Calculated properties

| Compound | Space group | Functional | Remark | Result |
|---|---|---|---|---|
| NbAlB4 | P6/mmm, hexagonal | r2SCAN meta-GGA | - | bulk modulus 235 GPa |
| Mg2Be2As3 | R-3m | r2SCAN meta-GGA | - | volume 17.2 Å³/atom |
| YAu2Sn | Fm-3m, cubic | DFT (PBEsol) | - | formation energy -0.73 eV/atom |
| La2Si | I4/mcm, tetragonal | DFT (PBE) | - | largest atomic moment 0.19 μB; magnetisation 0.13 T; size of the spin polarisation at Fermi level 14 %; lead of parallel spins over the best other order 2 meV per magnetic atom |
| γ-LiFeO2 | - | r2SCAN meta-GGA | - | volume 8.9 Å³/atom |
| CsBi(SO4)2 | P321, trigonal | r2SCAN+rVV10 | - | density 4.44 g/cm³; energy above competing phases 21 meV/atom; cohesive energy 4.38 eV/atom |
| Th2GeN2Se2 | R-3m | r2SCAN meta-GGA | - | density 8.13 g/cm³; energy above competing phases 67 meV/atom; cohesive energy 5.93 eV/atom |
| Ti5CoIn2N2 | I4/mmm | HSE06 hybrid DFT | not the ground state | magnetic moment 0.35 μB/atom |